Task: estimate the r²SCAN result for Rh4Zn3Ge (I4/mmm).
Answer: energy above hull 8 meV/atom, cohesive energy 4.31 eV/atom, states at Fermi level 0.28 per eV per atom, unenhanced Sommerfeld coefficient 5.28 mJ/(mol K²) and density 10.6 g/cm³

Q: What does r²SCAN give for La2Pd4BiAs3 (P-4m2)?
A: The energy above hull is 80 meV/atom, the cohesive energy is 4.42 eV/atom, the states at Fermi level is 0.59 per eV per atom, the unenhanced Sommerfeld coefficient is 13.9 mJ/(mol K²), the density is 9.01 g/cm³ and the formation energy with spin-orbit coupling is -0.893 eV/atom.

Q: What does r²SCAN give for Sr2Au3Al4Si (P-4m2)?
A: The energy above hull is 48 meV/atom, the cohesive energy is 3.89 eV/atom, the states at Fermi level is 0.42 per eV per atom, the unenhanced Sommerfeld coefficient is 10.0 mJ/(mol K²), the density is 7.16 g/cm³ and the formation energy with spin-orbit coupling is -0.626 eV/atom.

Q: What does r²SCAN give for La8Rh5Au (I-4)?
A: The energy above hull is 0.0 meV/atom, the cohesive energy is 5.19 eV/atom, the states at Fermi level is 0.25 per eV per atom, the unenhanced Sommerfeld coefficient is 8.3 mJ/(mol K²), the density is 8.13 g/cm³ and the formation energy with spin-orbit coupling is -0.753 eV/atom.